{"compound": "Mg5AgSn4", "space_group": "P4/mmm", "method": "r²SCAN", "interband contribution to ε2 at 3 eV": 8.1, "interband contribution to ε2 at 5 eV": 2.3}